Simulation summary

InAlP2Se8 (P222) / r²SCAN+rVV10 / electron density-of-states effective mass: 5.3 m_e / conduction band effective density of states Nc at 300 K: 3.1e+20 per cm³ / energy offset of the second conduction band from the first: 0.00 eV / effective mass of holes: 1.4 m_e / hole density-of-states effective mass: 1.3 m_e / effective density of states for holes at T = 300 K: 3.8e+19 per cm³
tetragonal Pd₂LuEu (P4/mmm) / r2SCAN meta-GGA / partial DOS of Eu 5d states at EF per eV and Eu atom: 0.51 / partial DOS of Eu 4f states at EF per eV and Eu atom: 0.55 / partial DOS of Lu 5d states at EF per eV and Lu atom: 0.53 / partial DOS of Lu 4f states at EF per eV and Lu atom: 0.001 / partial DOS of Pd 4d states at EF per eV and Pd atom: 0.11
tetragonal RhNiMg₄ (I422) / r2SCAN meta-GGA / hyperbolic bandwidth: 0.00 eV / mean imaginary part of the interband dielectric function from 800 to 2500 nm: 20
rhombohedral RuAlBa₂O₆ (R-3m) / r2SCAN meta-GGA / electron density-of-states effective mass: 7.7 m_e / conduction band effective density of states Nc at 300 K: 5.4e+20 per cm³ / energy difference from the first conduction band to the next with the same spin: 0.08 eV / effective mass of holes: 5.5 m_e / hole density-of-states effective mass: 8.4 m_e / effective density of states for holes at T = 300 K: 6.1e+20 per cm³
tetragonal MoSc₂ (P4/nmm) / r2SCAN meta-GGA / spin polarization of the current (negative for minority spin): -8 % / lowest plasma frequency ωp along any direction: 1.90 eV / maximum plasma frequency over all directions: 3.09 eV / electron mean free path–resistivity product λρ_0: 19.9 10⁻¹⁶ Ω m² / resistivity × electron MFP, best axis: 16.2 10⁻¹⁶ Ω m² / resistivity–mean free path product along the least favorable axis: 36.0 10⁻¹⁶ Ω m²
tetragonal Tl₂NaPSe₄ (I-42m) / r²SCAN+rVV10 / 6s-projected electron count per Tl site in the occupied bands: 1.9 / thallium 6s band centre (filled states only, valence band top at zero): -4.43 eV / 6p-projected electron count per Tl site in the occupied bands: 1.0 / 3p-projected electron count per P site in the occupied bands: 2.9 / 4p-projected electron count per Se site in the occupied bands: 4.5 / selenium 4p band centre (filled states only, valence band top at zero): -2.23 eV
orthorhombic GaCo₃ (010) surface (Pmmn), outermost layer a half layer of Co, subsurface CoGa / r2SCAN meta-GGA / electron work function: 4.6 eV
ScTiFe2 (P4/mmm) / r2SCAN meta-GGA / reflectance at 450 nm: 47 % / reflectance at 550 nm: 48 % / reflectance at 633 nm: 52 % / reflectance at 650 nm: 52 %
triclinic TaCd₈Hg₃Se₁₂ (P1) / r²SCAN+rVV10 / magnetic moment per atom: 0.0 μB/atom
orthorhombic In₂AgSbTe₂ (Cmc2₁) / HSE06 + SOC / intrinsic electron or hole concentration at 300 K: 3e+15 per cm³ / intrinsic electron or hole concentration at 600 K: 2.9e+17 per cm³ / intrinsic electron or hole concentration at 900 K: 2e+18 per cm³
Sb in place of Ge or Si at the interface of Si0.5Ge0.5 on Si(110), 1.19×10¹⁴ per cm² / r2SCAN meta-GGA (remark: the alloy is an ordered stand-in) / energy difference ΔE (Ge site in the 2nd Si₀.₅Ge₀.₅ atomic plane minus main interfacial site): 0.01 eV / E_rel (Si site, Si₀.₅Ge₀.₅ interior, main interface site = 0): 0.02 eV / E_rel (Ge site, Si₀.₅Ge₀.₅ interior, main interface site = 0): 0.01 eV
Sr11InP9 (Iba2) / r²SCAN+rVV10 / electron density-of-states effective mass: 3.6 m_e / conduction band effective density of states Nc at 300 K: 1.7e+20 per cm³ / energy offset of the second conduction band from the first: 0.03 eV / effective mass of holes: 0.56 m_e / hole density-of-states effective mass: 0.56 m_e / effective density of states for holes at T = 300 K: 1e+19 per cm³
KErO2 (R-3m) / r2SCAN meta-GGA / highest lattice vibrational frequency: 534 cm-1 / maximum ωLO(Γ): 529 cm-1 / phonon band centre: 260 cm-1 / Debye temperature θD from the average phonon frequency: 499 K / widest gap in the phonon density of states: 17 cm-1 / zero-point vibrational energy: 48.4 meV/atom
tetragonal PdV₂ (P4/nmm) / r2SCAN meta-GGA / intrinsic resistivity at 300 K: 25 μΩ·cm
monoclinic AuCuPtLa₂ (P2₁/m) / r2SCAN meta-GGA / bandgap calculated with spin–orbit coupling (SOC): 0.00 eV
orthorhombic GaLa₂Ge (Amm2) / r2SCAN meta-GGA / Ga-site Vzz: -5.81 ×10²¹ V/m² / Ga quadrupolar asymmetry parameter ηQ: 0.89 / absolute value of the nuclear quadrupole coupling constant of gallium: 24.0 MHz / highest NQR transition frequency for Ga: 13.5 MHz / Ge-site Vzz: -6.24 ×10²¹ V/m² / Ge quadrupolar asymmetry parameter ηQ: 0.67
tetragonal AlCu₃ (I4/mmm) / WC / mean atomic volume: 12 Å³/atom
monoclinic IrRb₃F₆ (C2/m) / r2SCAN meta-GGA / first-neighbor distance r(Ir–F): 2.02 Å / first-neighbor distance r(Rb–F): 2.66 Å
tetragonal InSnAg₄ (P4/mmm) / DFT (PBEsol) / formation energy per atom: 0.0 eV per atom
half-Heusler SnAuSc / r2SCAN meta-GGA / elastic stiffness constant C11: 151 GPa / elastic stiffness constant C12: 75.5 GPa / elastic stiffness constant C44: 62.5 GPa
tetragonal Al₃TiSc₄ (P4/mmm), neutral titanium vacancy defect, 32-atom cell, from the pure elements / DFT (PBEsol) / energy of formation: 0.2 eV
NiAs-type SnCu (P6₃/mmc) / r2SCAN meta-GGA / Cu root mean square displacement (1D RMSD) at 0 K: 0.046 Å / Sn root mean square displacement (1D RMSD) at 0 K: 0.040 Å
trigonal PdNa₂C₂ (P-3m1), free holes / r²SCAN + SOC (remark: The undoped crystal's own electrons and holes change the coefficient by 10 μV/K or more up to 10¹⁹ per cm³ at 900 K, and the second set's often at heavier doping and lower temperature too. Those values hang on the gap, and on giving electrons and holes the same relaxation time. r2SCAN usually makes a gap too narrow. HSE06 gives these bands a gap of 1.49 eV) / peak relaxation-time-normalized power factor at 300 K: 48 ×10¹⁰ W/(m K² s) / peak relaxation-time-normalized power factor at 600 K: 110 ×10¹⁰ W/(m K² s) / peak relaxation-time-normalized power factor at 900 K: 150 ×10¹⁰ W/(m K² s)
orthorhombic CaLiAs (Pnma) / r2SCAN meta-GGA / average phonon frequency of the Li atoms: 338 cm-1 / average phonon frequency of the Ca atoms: 169 cm-1 / average phonon frequency of the As atoms: 135 cm-1
RbLaPuBr6 (P-31c) / r²SCAN+rVV10 / formation energy per atom: -2.0 eV per atom
tetragonal Pd₂YB₂C (I4/mmm) / r²SCAN-L / N(E) within ~0.2 eV of EF: 0.466 states/eV per atom
cubic AlCoFeMn (F-43m) / r2SCAN meta-GGA (remark: metallic, and in good metals electrons carry most of the heat) / B/G ratio: 1.16 / vl: 6.35 km/s / shear wave velocity: 4.03 km/s / average elastic wave velocity vm: 4.43 km/s / TD: 577 K / minimum lattice contribution to the thermal conductivity: 1.5 W/mK
monoclinic BaCaBO₃F (Cm) / r2SCAN meta-GGA / electronic part of the relative permittivity (εel): 2.81 / ionic dielectric constant: 10.2 / refraction index: 1.68 / birefringence: 0.049 / below-gap reflectance: 0.064 / electronic polarizability volume: 9.20 Å³ per formula unit
cubic Mo₂MgO₄ (Fd-3m), at 3 GPa / DFT (PBEsol) / lowest zone-center optical phonon frequency (negative if imaginary): -488.4 cm-1
tetragonal Mn₅B₂P (I4/mcm) / r2SCAN meta-GGA / on-site magnetic moment m_B: -0.16 μ_B / on-site magnetic moment m_P: -0.13 μ_B
monoclinic SnTi₂S₄ (C2/m) / r2SCAN meta-GGA / incompressibility: 55 GPa
monoclinic AgMg₁₁La (001) surface (C2/m), outermost layer 2 Mg, subsurface 2 Mg and MgAg / r2SCAN meta-GGA / electron work function: 3.5 eV